DFT results

At the DFT (PBEsol) level, sellaite (magnesium fluoride) (ε_biax = -3% in the (001) plane) shows an E(ε) − E(0) of 13.30 meV per atom and an average in-plane normal stress (+ tensile, − compressive) of -6.182 GPa.
According to PET-OMAD-S (machine-learned potential), Ti3Pt (Pm-3n) (-1% biaxial strain in the (111) plane) has an E(ε) − E(0) of 2.729 meV per atom and an average in-plane normal stress (+ tensile, − compressive) of -2.864 GPa.